At the PBEsol level, NaNCS (R3m) (remark: doubtful: the cell is unstable against strain in DFT) shows an elastic stiffness c11 of 20.27 GPa, an elastic stiffness c12 of 13.60 GPa, an elastic stiffness c13 of 15.73 GPa, an elastic stiffness c33 of 60.41 GPa and an elastic stiffness c44 of -4.64 GPa. According to PET-OMat-S (machine-learned potential), Ag2ZnGe (F-43m) (remark: doubtful: the cell is unstable against strain in DFT) has an elastic stiffness c11 of 54.76 GPa, an elastic stiffness c12 of 84.12 GPa and an elastic stiffness c44 of 2.49 GPa. At the PET-OMAD-S (machine-learned potential) level, GaCuS2 (P3m1) (remark: doubtful: the cell is unstable against strain in DFT) shows an elastic stiffness c11 of 53.87 GPa, an elastic stiffness c12 of 132.2 GPa, an elastic stiffness c13 of 64.33 GPa, an elastic stiffness c33 of 174.3 GPa and an elastic stiffness c44 of -8.52 GPa. At the PET-OMat-S (machine-learned potential) level, CsCl-type MgPd (Pm-3m) shows an elastic stiffness c11 of 86.28 GPa, an elastic stiffness c12 of 98.33 GPa and an elastic stiffness c44 of 57.65 GPa.